First-principles data

r2SCAN gives AuMg₂N (R-3m) (remark: metallic, and in good metals electrons carry most of the heat) a bulk/shear modulus ratio of 2.39, a longitudinal acoustic velocity of 4.43 km s⁻¹, a transverse acoustic velocity of 2.30 km s⁻¹, a v_m of 2.57 km s⁻¹, a Θ_D of 315 K and a lower limit of lattice thermal conductivity of 0.85 W/(m K).

r2SCAN+rVV10 gives AsBi₂Sc₄Te (P2/m) a mean interband ε″ (800–2500 nm) of 11.

r2SCAN+rVV10 gives orthorhombic BrTl a specific heat at constant volume at 298 K of 0.174 J g⁻¹ K⁻¹.

r2SCAN predicts that BiCmO₃ (C2/m) has an energy above the hull (EAH) of 0.0 meV/atom, an E_coh per atom of 5.31 eV atom⁻¹, a crystallographic density D_x of 10.67 g/cm³, a M_tot of 0.00 μB per formula unit and a formation energy per atom including spin-orbit coupling of -2.291 eV atom⁻¹.

r2SCAN+rVV10 and r2SCAN predicts that BaCuScTe₃ (Cmcm) has a ν of the strongest IR band of 177 cm⁻¹, a highest infrared intensity among the vibrational modes of 575 km/mol, a ΣI_IR of 1850 km/mol and a maximum polar LO phonon wavenumber of 229 cm⁻¹.

r2SCAN+SOC gives holes in Ca(HF2)2 (Fddd) (remark: The holes are so heavy that they may hop rather than move in bands, which the calculation assumes) a thermopower S with 1e+18 carriers/cm³ at 300 K of 733 μV K⁻¹, a thermopower S with 1e+19 carriers/cm³ at 300 K of 535 μV K⁻¹, a thermopower S with 1e+20 carriers/cm³ at 300 K of 340 μV K⁻¹ and a thermopower S with 1e+21 carriers/cm³ at 300 K of 171 μV K⁻¹.

HSE06 gives AlGePo (R-3m) a calculated min. direct gap of 0.75 eV, a calculated band gap including spin-orbit coupling of 0.45 eV, a crystallographic density D_x of 5.52 g/cm³ and an E_hull (compound itself excluded from the hull) of -14 meV/atom.

r2SCAN gives the (110) surface of ZrTaSb (I4/mmm) (ending in half a plane of Ta over ZrSb) a half the trace of the surface stress tensor (tensile positive) of 1.9 N/m.

r2SCAN+rVV10 and r2SCAN gives anorpiment (As₂S₃) a ν of the strongest IR band of 306 cm⁻¹, a highest infrared intensity among the vibrational modes of 390 km/mol, a ΣI_IR of 1024 km/mol and a maximum polar LO phonon wavenumber of 392 cm⁻¹.

r2SCAN predicts that Cu₆GaZn₅ (Cmmm) has an E_f of -0.11 eV atom⁻¹.

r2SCAN predicts that Rh₈Sc (I4/mmm) has a hyperbolic window width of 0.00 eV and a mean interband ε″ (800–2500 nm) of 89.

r2SCAN+rVV10 gives Im-3m molybdenum(111) grown on Fm-3m lithium telluride (111) (remark: this method failed a lab check: work of separation) a W_sep of 1.33 J/m².